DFT results

- orthorhombic lanthanum chromite (LaCrO3) in Pnma, no. 62: r²SCAN+U negative of the reaction energy with ice 0.08 eV per molecule